First-principles data

- Rb2IrF6 (P-3m1, No. 164): DFT-r2SCAN magnetic moment 0.00 μB/formula unit
- Gd3Sc5O12 (Ia-3d, No. 230): DFT-r2SCAN (remark: the magnetic order is undecided) total magnetization 0.00 μB per formula unit
- Hf2TiNb4C5 (P-3m1, No. 164): DFT-r2SCAN total magnetic moment 0.00 μB per formula unit
- TiNF (Imma): DFT-HSE06 total magnetic moment 0.00 μB per formula unit
- Ba2Sr3V3O13 (P-3, No. 147): r2SCAN+U total spin moment per formula unit 0.00 μB
- Mn2Ni3Si3 (P63/mmc, No. 194): DFT-r2SCAN net moment per formula unit 0.00 μB
- Ta3Ni5 (P4/mmm, No. 123): DFT-PBE magnetic moment 0.41 μB per formula unit
- Fe5B3 (I4/mcm): DFT-r2SCAN magnetic moment per formula unit 11.56 μB
- Cs2Fe2I5Br (Cm, No. 8): SCAN+rVV10 (remark: another spin order may be lower) total spin moment 8.0 μB/formula unit
- RuCo (Pm-3m, No. 221): DFT-r2SCAN (remark: another spin order may be lower) total magnetic moment 4.13 μB per formula unit
- niobium pentoxide (I-4, No. 82): DFT-r2SCAN magnetic moment 0.00 μB/formula unit
- MnZnCl2 (C2/m, No. 12): WC magnetic moment 0.00 μB/formula unit
- perovskite dysprosium orthoferrite: r2SCAN+U (remark: 4f moments left out) total spin moment 0.00 μB/formula unit
- CoTi7N8 (Fm-3m, No. 225): DFT-r2SCAN (remark: the magnetic order is undecided) magnetic moment 2.61 μB/formula unit
- L12 Fe3Ni (Pm-3m): revPBE magnetic moment 6.46 μB per formula unit
- CsTlZnB2O5 (P1, No. 1): DFT-r2SCAN magnetic moment 0.00 μB per formula unit
- BaRhPO6 (P312, No. 149): DFT-HSE06 (remark: another spin order may be lower) total magnetic moment 2.00 μB/formula unit
- TiV2Mo (P4/mmm, No. 123): DFT-r2SCAN magnetic moment per formula unit 0.00 μB
- spinel tricobalt tetrasulfide: DFT-r2SCAN magnetic moment 0.00 μB/formula unit
- SmCdSn (P63/mmc, No. 194): DFT-r2SCAN (remark: 4f moments left out) total magnetic moment 0.00 μB per formula unit
- CsMoO2N (Pbcm, No. 57): DFT-r2SCAN magnetic moment per formula unit 0.00 μB
- TiTaCoAl3 (Amm2, No. 38): DFT-PBEsol (remark: another spin order may be lower) total magnetic moment 0.67 μB per formula unit
- BeIn15As15Se (Cm, No. 8): HSEsol total spin moment 0.00 μB per formula unit
- Ba5Zr5Ge2S19 (C2/m, No. 12): r2SCAN+rVV10 net moment 0.00 μB/formula unit
- Ag3CuO6 (P1, No. 1): r2SCAN+U total magnetization 0.00 μB per formula unit
- MgH2 (Pa-3): DFT-r2SCAN magnetic moment 0.00 μB/formula unit
- Cu3InO6 (Cmmm): r2SCAN+rVV10 net moment 0.00 μB/formula unit
- Li2BeTe2 (I-42d): DFT-r2SCAN total magnetic moment per formula unit 0.00 μB
- Cu3Mn4O12 (Im-3, No. 204): r2SCAN+U net magnetic moment 0.72 μB per formula unit
- Mg6Zn14MoTe3O32 (C2): DFT-HSE06 magnetic moment per formula unit 0.00 μB
- Y2SbO2 (I4/mmm, No. 139): DFT-r2SCAN total magnetization 0.00 μB per formula unit
- Ga2N (R3m, No. 160): DFT-r2SCAN magnetic moment per formula unit 0.00 μB